First-principles data

* LiSrAlF6 (P-31c): HSE06 unit-cell volume (Z = 2) 231.3 Å³